GaInTiY (space group F-43m) / MACE-MPA-0 (machine-learned potential) (remark: not the ground state) / stiffness matrix element C11 42.33 GPa / stiffness matrix element C12 64.54 GPa / stiffness matrix element C44 14.66 GPa
Zr3TiSe (space group Pm-3m) / MACE-MPA-0 (machine-learned potential) / stiffness matrix element C11 208.2 GPa / stiffness matrix element C12 33.12 GPa / stiffness matrix element C44 -0.81 GPa
K3PS3 (space group R3m) / SevenNet-l3i5 (machine-learned potential) / stiffness matrix element C11 16.98 GPa / stiffness matrix element C12 5.00 GPa / stiffness matrix element C13 13.70 GPa / stiffness matrix element C33 43.56 GPa / stiffness matrix element C44 1.18 GPa
PtAg2CuIn2 (space group P3m1) / SevenNet-0 (machine-learned potential) / stiffness matrix element C11 118.5 GPa / stiffness matrix element C12 111.2 GPa / stiffness matrix element C13 79.73 GPa / stiffness matrix element C33 150.4 GPa / stiffness matrix element C44 4.63 GPa
NbW2Al5 (space group P4/mmm) / PBEsol (remark: doubtful: the cell is unstable against strain in DFT) / stiffness matrix element C11 158.1 GPa / stiffness matrix element C12 216.8 GPa / stiffness matrix element C13 132.5 GPa / stiffness matrix element C33 208.5 GPa / stiffness matrix element C44 102.2 GPa
Pd2TiZr (space group P4/mmm) / PET-MAD-S 1.6 (machine-learned potential) / stiffness matrix element C11 111.0 GPa / stiffness matrix element C12 120.5 GPa / stiffness matrix element C13 127.0 GPa / stiffness matrix element C33 212.9 GPa / stiffness matrix element C44 52.58 GPa
Eu (space group Im-3m) / r2SCAN+D4 (remark: in the listed cell's axes, as a mean over any domains of the calculated Cmme structure) / stiffness matrix element C11 21.9 GPa / stiffness matrix element C12 12.4 GPa / stiffness matrix element C13 12.4 GPa / stiffness matrix element C33 21.9 GPa / stiffness matrix element C44 16.9 GPa / stiffness matrix element C66 16.9 GPa
BeCd2S2Te (space group I-4m2) / SevenNet-l3i5 (machine-learned potential) / stiffness matrix element C11 63.94 GPa / stiffness matrix element C12 35.36 GPa / stiffness matrix element C13 50.36 GPa / stiffness matrix element C33 86.44 GPa / stiffness matrix element C44 -0.07 GPa
H2Mg7O16Si4 (space group C2) / r2SCAN+D4 (remark: in the model cell's axes, which needn't be the real crystal's) / stiffness matrix element C11 273 GPa / stiffness matrix element C12 69.1 GPa / stiffness matrix element C13 91.6 GPa / stiffness matrix element C33 297 GPa / stiffness matrix element C44 95.3 GPa / stiffness matrix element C66 89.8 GPa
CoIrMn2Pt4 (space group P4/mmm), 1 + 1 superlattice / PBEsol / stiffness matrix element C11 350.0 GPa / stiffness matrix element C12 204.9 GPa / stiffness matrix element C13 177.5 GPa / stiffness matrix element C33 363.1 GPa / stiffness matrix element C44 151.0 GPa / polycrystalline Poisson's ratio ν (Hill average) 0.284
AuC2Rb (space group P4_2/mmc) / r2SCAN / stiffness matrix element C11 208.7 GPa / stiffness matrix element C12 2.61 GPa / stiffness matrix element C13 6.37 GPa / stiffness matrix element C33 14.57 GPa / stiffness matrix element C44 1.06 GPa
CTe2 (space group R-3m) / LDA / stiffness matrix element C11 13.61 GPa / stiffness matrix element C12 11.50 GPa / stiffness matrix element C13 0.35 GPa / stiffness matrix element C33 57.71 GPa / stiffness matrix element C44 2.15 GPa